First-principles data

compound, space group, system, method, result
MgBeTe2, I-42d, -, "full matrix elements in PBEsol, on HSE06's bands", electron mobility calculated with full electron–phonon matrix elements 240 cm² V⁻¹ s⁻¹
ZnAl2GeSb4, "I-42m, No. 121", carriers: both, "full matrix elements in PBEsol, on HSE06's bands", electron mobility calculated with full electron–phonon matrix elements 1100 cm² V⁻¹ s⁻¹; mobility of holes computed using the full matrix elements 800 cm² V⁻¹ s⁻¹